Ni3Si [Pm-3m] by OFR2 -> unit cell volume 41.40 Å³, number of formula units Z 1
TmScS3 [R3c] by r2SCAN meta-GGA -> conventional cell volume (hexagonal axes) 677.1 Å³, number of formula units Z 6